## Sc-Hf-Ta compound Sc2Hf4Ta3 (space group #193)
DFT (PBEsol) results
cell volume V (18 atoms): 364.9 Å³